r²SCAN+D3(BJ) run on titanium niobium telluride Ti2NbTe2 in #139 finished: conventional cell volume (Z = 2) = 216.7 Å³